Simulation summary

formula & symmetry & functional & result \\
\hline
(CH₃NH₃)₂NaRuBr₆ & C2/m & r2SCAN+rVV10 & electron density of states mass 3.2 m_e; effective density of conduction states at 300 K 1.5e+20 per cm³; distance to the next conduction band of its spin 1.31 eV; distance to the conduction bottom of the other spin 1.02 eV; hole mass 3.8 m_e; hole density of states mass 3.0 m_e \\
K₂Zn(SeO₃)₂ & R3̄m & r2SCAN & electron density of states mass 0.90 m_e; effective density of conduction states at 300 K 2.2e+19 per cm³; distance to the next conduction band 0.21 eV; hole mass 6.8 m_e; hole density of states mass 15 m_e; effective density of valence states at 300 K 1.5e+21 per cm³ \\